First-principles data

We ran r2SCAN meta-GGA on Be<sub>6</sub>Ir<sub>7</sub>U<sub>4</sub> (space group Im-3m, no. 229) and found that its calculated density is 15.13 g cm⁻³, its formation energy with respect to competing phases is 168 meV/atom, its atomisation energy per atom is 6.04 eV per atom and its DOS(E<sub>F</sub>) is 0.63 per eV per atom.

When Pd<sub>3</sub>TaH (space group I4mm, no. 107) is calculated with r2SCAN meta-GGA, the calculated density is 13.09 g cm⁻³, the atomisation energy per atom is 4.76 eV per atom and the DOS(E<sub>F</sub>) is 0.42 per eV per atom.

When CoCrTeO6 (space group P-31c) is calculated with r²SCAN+U, the calculated density is 5.77 g cm⁻³.

When amorphous 94.7TiO<sub>2</sub>–5.3Nb<sub>2</sub>O<sub>5</sub> (mol%) is calculated with r²SCAN+rVV10 (remark: a learned potential made the glass), the mass density (ρ) is 3.984 g cm⁻³, the elastic modulus is 113 GPa, the avg. CN of cations is 5.56, the average bond distance is 1.936 Å and the formation energy E<sub>f</sub> is -3.24 eV per atom.

When amorphous Si65Y35 oxide is calculated with a learned potential, the mass density (ρ) is 3.287 g cm⁻³, the total atom concentration is 71.150 atoms/nm³ and the cation coordination number (average) is 4.872.

When a-Ge<sub>28</sub>Se<sub>37</sub>S<sub>35</sub> is calculated with r²SCAN+rVV10 (remark: a learned potential made the glass), the mass density (ρ) is 3.385 g cm⁻³, the elastic modulus is 13.604 GPa, the mean coordination is 2.557, the average bond distance is 2.297 Å and the formation energy E<sub>f</sub> is -0.201 eV per atom.

We ran r2SCAN meta-GGA on Co<sub>77</sub>Ta<sub>15</sub>Cr<sub>8</sub> amorphous alloy (remark: a learned potential made the glass; some cells are partly ordered) and found that its mass density (ρ) is 10.5 g cm⁻³.

When WCu<sub>3</sub>O<sub>5</sub> (space group Pmma, no. 51) is calculated with r²SCAN+U, the calculated density is 6.30 g cm⁻³ and the formation energy with respect to competing phases is 82 meV/atom.

We ran r2SCAN meta-GGA on ScAsO4 (space group Pbcn) and found that its calculated density is 4.750 g cm⁻³, its mean NN distance is 1.778 Å, its unit-cell parameter a is 4.710 Å, its unit-cell edge length b is 11.08 Å, its length of lattice vector c is 4.928 Å and its average bond length from Sc to its 8 closest atoms is 2.266 Å.

When Sr15MgGe16O48 (space group Cm) is calculated with r²SCANh, the calculated density is 6.25 g cm⁻³ and the formation energy with respect to competing phases is 106 meV/atom.

When double perovskite ReMnBa<sub>2</sub>O<sub>6</sub> is calculated with r²SCAN+U, the calculated density is 7.42 g cm⁻³.

We ran r²SCAN+rVV10 on amorphous Zr53Si47 oxide (remark: a learned potential made the glass) and found that its mass density (ρ) is 3.81 g cm⁻³.

When V<sub>3</sub>ScSr<sub>4</sub>O<sub>12</sub> (space group Im-3m, no. 229) is calculated with r2SCAN meta-GGA, the calculated density is 5.21 g cm⁻³, the formation energy with respect to competing phases is 41 meV/atom, the atomisation energy per atom is 6.10 eV per atom and the DOS(E<sub>F</sub>) is 0.19 per eV per atom.

When Al<sub>2</sub>CaO<sub>4</sub> (space group P2<sub>1</sub>/m, no. 11) is calculated with r2SCAN meta-GGA, the calculated density is 3.63 g cm⁻³, the formation energy with respect to competing phases is -11 meV/atom and the atomisation energy per atom is 6.27 eV per atom. As measured, Al2CaO4 (monoclinic, P21/c) has a density of 2.89 g/cm³.

When amorphous 56ZrO<sub>2</sub>–44BaO (mol%) is calculated with r²SCAN+rVV10 (remark: a learned potential made the glass), the mass density (ρ) is 5.28 g cm⁻³.

We ran r2SCAN meta-GGA on RhBi<sub>4</sub>Ge<sub>5</sub>O<sub>18</sub> (space group Pm, no. 6) and found that its calculated density is 6.35 g cm⁻³ and its atomisation energy per atom is 4.49 eV per atom.

When a-Si<sub>0.63</sub>Sc<sub>0.27</sub>Ti<sub>0.1</sub>O<sub>1.38</sub>N<sub>0.324</sub> is calculated with a learned potential, the mass density (ρ) is 2.876 g cm⁻³, the total atom concentration is 76.458 atoms/nm³ and the cation coordination number (average) is 4.520.

We ran r2SCAN meta-GGA on TlHo<sub>3</sub>N (space group Pm-3m, no. 221) and found that its calculated density is 11.01 g cm⁻³, its formation energy with respect to competing phases is -81 meV/atom and its DOS(E<sub>F</sub>) is 0.36 per eV per atom.

We ran r²SCAN+rVV10 on a-Ge<sub>19</sub>Se<sub>76</sub>Te<sub>5</sub> (remark: a learned potential made the glass) and found that its mass density (ρ) is 4.251 g cm⁻³, its elastic modulus is 13.2 GPa, its mean coordination is 2.39, its average bond distance is 2.392 Å and its formation energy E<sub>f</sub> is -0.0858 eV per atom.

When AlFe<sub>6</sub>Ge (space group P-6m2, no. 187) is calculated with r2SCAN meta-GGA, the calculated density is 7.39 g cm⁻³.

When InSeS (space group P2<sub>1</sub>/c, no. 14) is calculated with r²SCAN+rVV10, the calculated density is 4.84 g cm⁻³, the formation energy with respect to competing phases is 94 meV/atom and the atomisation energy per atom is 3.33 eV per atom.

We ran r2SCAN meta-GGA on Au<sub>2</sub>LaF<sub>8</sub> (space group I422, no. 97) and found that its calculated density is 6.22 g cm⁻³.

When CoPt(NH<sub>3</sub>)<sub>4</sub>(C<sub>2</sub>O<sub>4</sub>)<sub>2</sub>·4H<sub>2</sub>O (space group I222, no. 23) is calculated with r²SCAN+U+rVV10, the calculated density is 2.51 g cm⁻³.

We ran r²SCAN+rVV10 on C<sub>12</sub>N (space group R-3, no. 148) and found that its calculated density is 2.36 g cm⁻³, its formation energy with respect to competing phases is 67 meV/atom and its atomisation energy per atom is 7.42 eV per atom.

When YNiTiS5 (space group P-1) is calculated with r²SCAN+rVV10, the calculated density is 3.77 g cm⁻³, the formation energy with respect to competing phases is 186 meV/atom and the atomisation energy per atom is 4.99 eV per atom.

When Ba2SrWO6 (space group C2/m) is calculated with r²SCAN+rVV10, the calculated density is 6.80 g cm⁻³, the formation energy with respect to competing phases is -34 meV/atom and the atomisation energy per atom is 6.23 eV per atom.

When amorphous Ga62In38 oxide is calculated with r²SCAN+rVV10 (remark: a learned potential made the glass), the mass density (ρ) is 5.92 g cm⁻³.

We ran GGA-PBEsol on GaAlCo<sub>2</sub>Ir<sub>2</sub>FeHf (space group P-4m2, no. 115) (1/1 superlattice) and found that its calculated density is 12.78 g cm⁻³, its mean NN distance is 2.564 Å, its unit-cell parameter a is 4.261 Å, its length of lattice vector c is 5.964 Å, its average bond length from Ga to its 12 closest atoms is 2.699 Å and its average bond length from Al to its 12 closest atoms is 2.767 Å.

We ran rev-vdW-DF2 on AuLiS (space group Fddd, no. 70) and found that its calculated density is 6.90 g cm⁻³ and its formation energy with respect to competing phases is -2 meV/atom.

We ran r2SCAN meta-GGA on ZnSrS<sub>2</sub> (space group Pnma, no. 62) and found that its calculated density is 3.96 g cm⁻³, its formation energy with respect to competing phases is 67 meV/atom and its atomisation energy per atom is 3.95 eV per atom.

We ran DFT-LDA on gray As (space group R-3m, no. 166) and found that its calculated density is 6.09 g cm⁻³, its formation energy with respect to competing phases is 0 meV/atom and its DOS(E<sub>F</sub>) is 0.08 per eV per atom. Experimentally, it has a density of 5720 kg/m³ (gray, rhombohedral, 293 K).

We ran r2SCAN meta-GGA on Co<sub>7</sub>Mn (space group Fm-3m, no. 225) and found that its calculated density is 8.70 g cm⁻³.